Computed values

r2SCAN+rVV10 run on CsRbLiSb [P2₁/m, monoclinic] finished: unit cell volume (8 atoms) = 321.7 Å³, volume per atom = 40.21 Å³
PET-OMAD-S (machine-learned potential) run on NbWCN [Pmm2] finished: unit cell volume (4 atoms) = 42.21 Å³
SevenNet-l3i5 (machine-learned potential) run on Sn₅Si₃ [P3m1, trigonal] finished: unit cell volume = 236.7 Å³, number of formula units Z = 1, volume per atom = 29.59 Å³
HSE run on SrLaGaO₄ (strontium lanthanum gallate) [I4mm, tetragonal] finished: unit cell volume (14 atoms) = 185.3 Å³
r²SCAN run on Zr₃MnN [Cmcm, orthorhombic] finished: unit cell volume (20 atoms) = 345.8 Å³
r2SCAN+U run on MgCr₂O(PO₄)₂ [Pnma, orthorhombic] finished: unit cell volume (56 atoms) = 616.0 Å³, volume per atom = 11.00 Å³
r2SCAN+rVV10 run on Mg₆Cu₁₆Si₇ [Fm-3m, cubic] finished: unit cell volume (Z = 4) = 1540 Å³, volume per atom = 13.28 Å³
MACE-MPA-0 (machine-learned potential) run on GaScO₃ [C2/m, monoclinic] finished: unit cell volume (Z = 4) = 242.7 Å³
r2SCAN0 run on Na₃AgCl₃Br [Pm-3m, cubic] finished: unit cell volume (Z = 1) = 181.5 Å³, volume per atom = 22.69 Å³
r²SCAN run on Pd₇Se₂ [P2₁/c, monoclinic] finished: unit cell volume (Z = 2) = 284.6 Å³, volume per atom = 15.81 Å³
GGA-PBEsol run on Sb4N6Se [Pnnm] finished: unit cell volume = 453.2 Å³, number of atoms in the cell = 22, volume per atom = 20.60 Å³
r²SCAN run on BiNb₂O₆ [C2/m, monoclinic] finished: unit cell volume (Z = 2) = 256.0 Å³, volume per atom = 14.22 Å³